Computed values

Crystal	Symmetry	Case	Functional	Remark	Result
SrAl2O4 (strontium monoaluminate)	Ama2, orthorhombic	p-type carriers	HSE06 with spin–orbit coupling	-	Seebeck coefficient at 900 K and a carrier concentration of 1e+18 cm⁻³ 820 μV/K; Seebeck coefficient at 900 K and a carrier concentration of 1e+19 cm⁻³ 622 μV/K; Seebeck coefficient at 900 K and a carrier concentration of 1e+20 cm⁻³ 424 μV/K; Seebeck coefficient at 900 K and a carrier concentration of 1e+21 cm⁻³ 227 μV/K
InVO2(SeO3)2	Pm, monoclinic	electrons as charge carriers	HSE06 with spin–orbit coupling	-	Seebeck coefficient at 900 K and a carrier concentration of 1e+18 cm⁻³ -766 μV/K; Seebeck coefficient at 900 K and a carrier concentration of 1e+19 cm⁻³ -567 μV/K; Seebeck coefficient at 900 K and a carrier concentration of 1e+20 cm⁻³ -368 μV/K; Seebeck coefficient at 900 K and a carrier concentration of 1e+21 cm⁻³ -161 μV/K
Ru4Al3B2	P4/mmm, tetragonal	p-type carriers	HSE06 with spin–orbit coupling	-	Seebeck coefficient at 900 K and a carrier concentration of 1e+18 cm⁻³ 2 μV/K; Seebeck coefficient at 900 K and a carrier concentration of 1e+19 cm⁻³ 2 μV/K; Seebeck coefficient at 900 K and a carrier concentration of 1e+20 cm⁻³ 2 μV/K; Seebeck coefficient at 900 K and a carrier concentration of 1e+21 cm⁻³ 3 μV/K
CeHf7O16	P-1, triclinic	electrons as charge carriers	HSE06	The electrons are so heavy that they may hop rather than move in bands, which the calculation assumes	Seebeck coefficient at 900 K and a carrier concentration of 1e+18 cm⁻³ -852 μV/K; Seebeck coefficient at 900 K and a carrier concentration of 1e+19 cm⁻³ -653 μV/K; Seebeck coefficient at 900 K and a carrier concentration of 1e+20 cm⁻³ -455 μV/K; Seebeck coefficient at 900 K and a carrier concentration of 1e+21 cm⁻³ -256 μV/K
ordered GeSe0.5S1.5	Cm, monoclinic	p-type carriers	r2SCAN with spin–orbit coupling	-	Seebeck coefficient at 900 K and a carrier concentration of 1e+18 cm⁻³ 778 μV/K; Seebeck coefficient at 900 K and a carrier concentration of 1e+19 cm⁻³ 580 μV/K; Seebeck coefficient at 900 K and a carrier concentration of 1e+20 cm⁻³ 382 μV/K; Seebeck coefficient at 900 K and a carrier concentration of 1e+21 cm⁻³ 185 μV/K
Sr5SnSe6	C2/m, monoclinic	electrons as charge carriers	HSE06 with spin–orbit coupling	-	Seebeck coefficient at 900 K and a carrier concentration of 1e+18 cm⁻³ -630 μV/K; Seebeck coefficient at 900 K and a carrier concentration of 1e+19 cm⁻³ -432 μV/K; Seebeck coefficient at 900 K and a carrier concentration of 1e+20 cm⁻³ -238 μV/K; Seebeck coefficient at 900 K and a carrier concentration of 1e+21 cm⁻³ -75 μV/K
cubic Ba2BiTaO6	Fm-3m	electrons	r2SCAN with spin–orbit coupling	-	Seebeck coefficient at 900 K and a carrier concentration of 1e+18 cm⁻³ -704 μV/K; Seebeck coefficient at 900 K and a carrier concentration of 1e+19 cm⁻³ -506 μV/K; Seebeck coefficient at 900 K and a carrier concentration of 1e+20 cm⁻³ -311 μV/K; Seebeck coefficient at 900 K and a carrier concentration of 1e+21 cm⁻³ -137 μV/K
Y2CdGe2	P4/mbm	holes	HSE06 with spin–orbit coupling	-	Seebeck coefficient at 900 K and a carrier concentration of 1e+18 cm⁻³ 4 μV/K; Seebeck coefficient at 900 K and a carrier concentration of 1e+19 cm⁻³ 4 μV/K; Seebeck coefficient at 900 K and a carrier concentration of 1e+20 cm⁻³ 4 μV/K; Seebeck coefficient at 900 K and a carrier concentration of 1e+21 cm⁻³ 7 μV/K
Ca2Pt3O8	R-3m	electrons	r2SCAN with spin–orbit coupling	-	Seebeck coefficient at 900 K and a carrier concentration of 1e+18 cm⁻³ -780 μV/K; Seebeck coefficient at 900 K and a carrier concentration of 1e+19 cm⁻³ -588 μV/K; Seebeck coefficient at 900 K and a carrier concentration of 1e+20 cm⁻³ -389 μV/K; Seebeck coefficient at 900 K and a carrier concentration of 1e+21 cm⁻³ -188 μV/K
FeAs4	C2/m, monoclinic	p-type carriers	HSE06 with spin–orbit coupling	-	Seebeck coefficient at 900 K and a carrier concentration of 1e+18 cm⁻³ 207 μV/K; Seebeck coefficient at 900 K and a carrier concentration of 1e+19 cm⁻³ 353 μV/K; Seebeck coefficient at 900 K and a carrier concentration of 1e+20 cm⁻³ 183 μV/K; Seebeck coefficient at 900 K and a carrier concentration of 1e+21 cm⁻³ 58 μV/K
Ge4Te3S	P2/c	holes	HSE06 with spin–orbit coupling	-	Seebeck coefficient at 900 K and a carrier concentration of 1e+18 cm⁻³ 255 μV/K; Seebeck coefficient at 900 K and a carrier concentration of 1e+19 cm⁻³ 407 μV/K; Seebeck coefficient at 900 K and a carrier concentration of 1e+20 cm⁻³ 251 μV/K; Seebeck coefficient at 900 K and a carrier concentration of 1e+21 cm⁻³ 99 μV/K
CaMgGeO4	Pnma, orthorhombic	electrons as charge carriers	r2SCAN with spin–orbit coupling	-	Seebeck coefficient at 900 K and a carrier concentration of 1e+18 cm⁻³ -532 μV/K; Seebeck coefficient at 900 K and a carrier concentration of 1e+19 cm⁻³ -335 μV/K; Seebeck coefficient at 900 K and a carrier concentration of 1e+20 cm⁻³ -154 μV/K
Bi2ZnZrO6	R3, rhombohedral	electrons as charge carriers	r2SCAN with spin–orbit coupling	-	Seebeck coefficient at 900 K and a carrier concentration of 1e+18 cm⁻³ -706 μV/K; Seebeck coefficient at 900 K and a carrier concentration of 1e+19 cm⁻³ -507 μV/K; Seebeck coefficient at 900 K and a carrier concentration of 1e+20 cm⁻³ -311 μV/K; Seebeck coefficient at 900 K and a carrier concentration of 1e+21 cm⁻³ -131 μV/K
MgAl2O4 spinel	Fd-3m	holes	HSE06 with spin–orbit coupling	-	Seebeck coefficient at 900 K and a carrier concentration of 1e+18 cm⁻³ 894 μV/K; Seebeck coefficient at 900 K and a carrier concentration of 1e+19 cm⁻³ 695 μV/K; Seebeck coefficient at 900 K and a carrier concentration of 1e+20 cm⁻³ 497 μV/K; Seebeck coefficient at 900 K and a carrier concentration of 1e+21 cm⁻³ 298 μV/K
CdZnSe2	R3m	holes	r2SCAN with spin–orbit coupling	-	Seebeck coefficient at 900 K and a carrier concentration of 1e+18 cm⁻³ 660 μV/K; Seebeck coefficient at 900 K and a carrier concentration of 1e+19 cm⁻³ 467 μV/K; Seebeck coefficient at 900 K and a carrier concentration of 1e+20 cm⁻³ 279 μV/K; Seebeck coefficient at 900 K and a carrier concentration of 1e+21 cm⁻³ 128 μV/K